First-principles data

Crystal	Symmetry	Case	Functional	Remark	Result	measured
GaIn₃Sc₁₂	P4/mmm	-	r²SCAN	-	convex hull distance ΔE_hull 29 meV per atom; crystal binding energy relative to isolated atoms 4.01 eV atom⁻¹; DOS at E_F 0.62 per eV per atom; Sommerfeld constant without mass enhancement 23.4 mJ/(mol K²); density 4.37 g cm⁻³	-
CeFeH5	Immm	-	r²SCAN	-	convex hull distance ΔE_hull 32 meV per atom; crystal binding energy relative to isolated atoms 3.25 eV atom⁻¹; DOS at E_F 0.42 per eV per atom; Sommerfeld constant without mass enhancement 6.93 mJ/(mol K²); density 5.77 g cm⁻³	-
Pt₇Pd₂NiSb₂	Cmmm	-	r²SCAN	-	convex hull distance ΔE_hull 83 meV per atom; crystal binding energy relative to isolated atoms 4.97 eV atom⁻¹; DOS at E_F 0.70 per eV per atom; Sommerfeld constant without mass enhancement 19.8 mJ/(mol K²); density 16.05 g cm⁻³; DFT+SOC formation energy -0.143 eV atom⁻¹	-
a-Si₀.₅Y₀.₂₉La₀.₂₁Ox	-	-	r²SCAN+rVV10	a learned potential made the glass	vibrational contribution to the entropy at 300 K 2.21 k_B per atom; zero-point energy 81.9 meV per atom	-
TlLuS₂	R3̄m	-	GGA-PBEsol	-	frequency of the lowest Γ-point optical mode (negative values denote imaginary frequencies) 43.33 1/cm; average linear CTE at 300 K 16.90 ppm/K; CTE perpendicular to c at 300 K 11.90 ppm/K; CTE ∥ c at 300 K 26.90 ppm/K; mean Gruneisen parameter ⟨γ⟩ (300 K) 1.660; molar heat capacity at constant pressure and 300 K 97.00 J/(mol K)	-
AgLaOSe	P4/nmm	-	r²SCAN	-	vibrational entropy S_vib at T = 50 K 22.8 J/(mol K); vibrational entropy S_vib at T = 100 K 58.8 J/(mol K); vibrational entropy S_vib at T = 200 K 111.2 J/(mol K); vibrational entropy S_vib at T = 298 K 146.8 J/(mol K); vibrational entropy S_vib at T = 600 K 213.2 J/(mol K); vibrational entropy S_vib at T = 1000 K 263.6 J/(mol K)	-
a-As–Se–S (22 at.% As, 49 at.% Se and 29 at.% S)	-	-	r²SCAN+rVV10	a learned potential made the glass	vibrational contribution to the entropy at 300 K 4.79 k_B per atom; zero-point energy 30.6 meV per atom	-
chalcopyrite CuGaSe2	I-42d	-	PET-OMAD-S (machine-learned potential)	-	average linear CTE at 300 K 8.086 ppm/K; mean Gruneisen parameter ⟨γ⟩ (300 K) 0.888; molar heat capacity at constant pressure and 300 K 95.20 J/(mol K); S_298.15 147.56 J/(mol K)	linear thermal expansion coefficient = 13 10⁻⁶/K (chalcopyrite, along a)
Mo₂Zr₃HfSi₄	Amm2	-	PBEsol+DMFT	-	Sommerfeld coefficient 7.60 mJ/(mol K²)	-
MgCu₂SiS₄	I4̄2m	-	r²SCAN	-	vibrational entropy S_vib at T = 50 K 21.6 J/(mol K); vibrational entropy S_vib at T = 100 K 68.0 J/(mol K); vibrational entropy S_vib at T = 200 K 152.8 J/(mol K); vibrational entropy S_vib at T = 298 K 217.6 J/(mol K); vibrational entropy S_vib at T = 600 K 346.4 J/(mol K); vibrational entropy S_vib at T = 1000 K 446.4 J/(mol K)	-
Au₃RuNb₁₀Ta₂	Pmmm	-	r²SCAN	-	convex hull distance ΔE_hull 17 meV per atom; crystal binding energy relative to isolated atoms 6.21 eV atom⁻¹; DOS at E_F 1.14 per eV per atom; Sommerfeld constant without mass enhancement 43.0 mJ/(mol K²); density 11.72 g cm⁻³; DFT+SOC formation energy -0.190 eV atom⁻¹	-
ScHf4Ru5	P4/mmm	-	r²SCAN	-	convex hull distance ΔE_hull 6 meV per atom; crystal binding energy relative to isolated atoms 6.94 eV atom⁻¹; DOS at E_F 0.23 per eV per atom; Sommerfeld constant without mass enhancement 5.3 mJ/(mol K²); density 12.51 g cm⁻³; DFT+SOC formation energy -0.847 eV atom⁻¹	-
a-W–P–N (67 at.% W, 5 at.% P and 28 at.% N)	-	-	r²SCAN	a learned potential made the glass	vibrational contribution to the entropy at 300 K 3.45 k_B per atom; zero-point energy 48.4 meV per atom	-
Al₂PdFe	P4/mmm	-	r²SCAN	-	convex hull distance ΔE_hull 10 meV per atom; crystal binding energy relative to isolated atoms 4.57 eV atom⁻¹; DOS at E_F 0.25 per eV per atom; Sommerfeld constant without mass enhancement 2.32 mJ/(mol K²); density 6.91 g cm⁻³	-
PrKS₂	R3̄m	-	r²SCAN+rVV10	-	vibrational entropy S_vib at T = 50 K 13.6 J/(mol K); vibrational entropy S_vib at T = 100 K 45.6 J/(mol K); vibrational entropy S_vib at T = 200 K 99.2 J/(mol K); vibrational entropy S_vib at T = 298 K 135.6 J/(mol K); vibrational entropy S_vib at T = 600 K 203.2 J/(mol K); vibrational entropy S_vib at T = 1000 K 253.6 J/(mol K)	-
Ga₃Sr₃Si	C2/m	-	r²SCAN	-	convex hull distance ΔE_hull 104 meV per atom; crystal binding energy relative to isolated atoms 3.12 eV atom⁻¹; DOS at E_F 0.44 per eV per atom; Sommerfeld constant without mass enhancement 7.28 mJ/(mol K²); density 4.36 g cm⁻³	-
ZrTiCo2	Fm-3m	-0.8% biaxial strain in the (111) plane	PBEsol+DMFT	-	Sommerfeld coefficient 20.816 mJ/(mol K²)	-
Sn₂Rh	I4/mcm	-	r²SCAN	-	C_V,m at 50 K 32.4 J/(mol K); C_V,m at 100 K 57.9 J/(mol K); C_V,m at 200 K 69.9 J/(mol K); C_V,m at 298 K 72.6 J/(mol K); C_V,m at 600 K 74.4 J/(mol K); C_V,m at 1000 K 74.7 J/(mol K)	-
BeZnSe₂	Pmn2₁	-	r²SCAN	-	vibrational entropy S_vib at T = 50 K 11.2 J/(mol K); vibrational entropy S_vib at T = 100 K 36.8 J/(mol K); vibrational entropy S_vib at T = 200 K 81.6 J/(mol K); vibrational entropy S_vib at T = 298 K 114.8 J/(mol K); vibrational entropy S_vib at T = 600 K 179.6 J/(mol K); vibrational entropy S_vib at T = 1000 K 229.6 J/(mol K)	-
NiTiP(001)	Pnma	d_slab = 3.4 Å	PBEsol+DMFT	-	Sommerfeld coefficient 15.948 mJ/(mol K²)	-
RhIrCr₂Hf₄	P4/mmm	-	PBEsol+DMFT	-	Sommerfeld coefficient 19.408 mJ/(mol K²)	-
a-Sb–Se (5 at.% Sb and 95 at.% Se)	-	-	r²SCAN+rVV10	a learned potential made the glass	vibrational contribution to the entropy at 300 K 5.45 k_B per atom; zero-point energy 23.6 meV per atom	-
ZnY₃Ge₃	C2/m	-	r²SCAN	-	convex hull distance ΔE_hull 52 meV per atom; crystal binding energy relative to isolated atoms 4.48 eV atom⁻¹; DOS at E_F 0.43 per eV per atom; Sommerfeld constant without mass enhancement 7.07 mJ/(mol K²); density 6.08 g cm⁻³	-
InCu₂Er	Fm3̄m	-	r²SCAN	-	convex hull distance ΔE_hull 32 meV per atom; DOS at E_F 0.32 per eV per atom; Sommerfeld constant without mass enhancement 3.08 mJ/(mol K²); density 9.75 g cm⁻³	-
CuLu₃O₆	P1̄	-	r²SCAN	-	vibrational entropy S_vib at T = 50 K 19 J/(mol K); vibrational entropy S_vib at T = 100 K 59 J/(mol K); vibrational entropy S_vib at T = 200 K 143 J/(mol K); vibrational entropy S_vib at T = 298 K 214 J/(mol K); vibrational entropy S_vib at T = 600 K 367 J/(mol K); vibrational entropy S_vib at T = 1000 K 489 J/(mol K)	-
Co₂CaB₂N(100)	I4/mmm	d_slab = 3.4 Å	PBEsol+DMFT	-	Sommerfeld coefficient 40.434 mJ/(mol K²)	-
Pt₆RuNb₂	C2/m	-	r²SCAN	-	convex hull distance ΔE_hull 71 meV per atom; crystal binding energy relative to isolated atoms 6.49 eV atom⁻¹; DOS at E_F 0.57 per eV per atom; Sommerfeld constant without mass enhancement 11.97 mJ/(mol K²); density 17.38 g cm⁻³; DFT+SOC formation energy -0.557 eV atom⁻¹	-
Zr6PtBi2	P-62m	-	r²SCAN, harmonic	-	r2SCAN ratio of the top to the bottom of the first phonon gap (1 if gapless) 1.1; DFT-r2SCAN zero point energy 25.1 meV per atom; S_vib(298 K, r2SCAN) 340.2 J/(mol K)	-
BaCsP	F4̄3m	element: Ba	r²SCAN, harmonic, at constant volume	-	C_v (r2SCAN, harmonic, T = 298 K) 73.2 J/(mol K)	-
L12 Al₃Mg	-	-	r²SCAN	-	convex hull distance ΔE_hull 18 meV per atom; crystal binding energy relative to isolated atoms 3.11 eV atom⁻¹; DOS at E_F 0.33 per eV per atom; Sommerfeld constant without mass enhancement 3.16 mJ/(mol K²); density 2.53 g cm⁻³	-
Zn₁₇HfY	R3m	-	r²SCAN	-	convex hull distance ΔE_hull 12 meV per atom; crystal binding energy relative to isolated atoms 2.07 eV atom⁻¹; DOS at E_F 0.18 per eV per atom; Sommerfeld constant without mass enhancement 8.2 mJ/(mol K²); density 8.04 g cm⁻³; DFT+SOC formation energy -0.202 eV atom⁻¹	-
VPt3	I4/mmm	on the lattice of VAg3	PBEsol+DMFT	-	Sommerfeld coefficient 19.940 mJ/(mol K²)	-